formula, symmetry, system, theory, result
RbSbO2, "C2/c, No. 15", -, r²SCAN, formation energy -1.63 eV per atom
Pb3GeO5, "P2_1, No. 4", "Tl_Pb, 2a site (0.01, 0, 0.02), most favorable growth conditions for the defect", r2SCAN with HSE06 band edges, defect formation energy at mid-gap 0.23 eV